Calculated properties

Compound, Space group, System, Method, Remark, Result
tetragonal Ba₂O₆SrW, I4/m, -, r²SCAN + spin-orbit coupling, -, valence-band spin splitting Δ_v 0.00 meV; k-linear spin-splitting coefficient of the valence band 0.00 eV Å; spin-orbit-induced spin splitting in the conduction band 0.00 meV; CB spin-splitting coefficient α 0.00 eV Å
cooperite (PtS), -, nitrogen incorporated on the sulfur sublattice (NS), HSE06 hybrid DFT, -, charge-state transition level (0/−1) referenced to the VBM 0.41 eV; charge-state transition level (0/−1) under the CBM 1.25 eV
tetragonal AlGaSb₂, I-42d, electrons as charge carriers, r²SCAN + spin-orbit coupling, "The undoped crystal's own electrons and holes change the coefficient by 10 μV/K or more up to 10¹⁸ per cm³ at 900 K, and the second set's often at heavier doping and lower temperature too. Those values hang on the gap, and on giving electrons and holes the same relaxation time. r2SCAN usually makes a gap too narrow. HSE06 gives these bands a gap of 1.23 eV", thermopower S with 1e+18 carriers/cm³ at 300 K -455 μV/K; thermopower S with 1e+19 carriers/cm³ at 300 K -263 μV/K; thermopower S with 1e+20 carriers/cm³ at 300 K -119 μV/K; thermopower S with 1e+21 carriers/cm³ at 300 K -45 μV/K
Ni5Zn, Pmmn, -, r2SCAN meta-GGA, -, 3d orbital population per Ni atom (occupied states) 8.9; occupied Ni 3d band center relative to the Fermi level -2.06 eV; 3d orbital population per Zn atom (occupied states) 10; occupied Zn 3d band center relative to the Fermi level -7.40 eV
rhombohedral CoIrLa₆, R-3, -, r2SCAN meta-GGA, -, electronic DOS in a window of about ±0.2 eV centered on the Fermi energy 0.975 states/eV per atom
hexagonal Mg₂S₃Zn, P6₃/mcm, -, DFT (PBEsol), -, "lowest zone-center optical phonon frequency (negative if imaginary) 84.79 1/cm; Tr(κ_L)/3 at 300 K 4.700 W m-1 K-1; in-plane (⊥ c) lattice thermal conductivity at 300 K 4.099 W m-1 K-1; c-axis lattice thermal conductivity at 300 K 5.902 W m-1 K-1; κ_l,avg (300 K, no isotope scattering) 4.828 W m-1 K-1"
tetragonal AlHf₄Pd, I422, -, PET-OMat-S (machine-learned potential), -, volume per atom 20.0 Å³/atom
HfTi2Ni2Pd2As4, Pm, -, r2SCAN meta-GGA, -, volume per atom 16.1 Å³/atom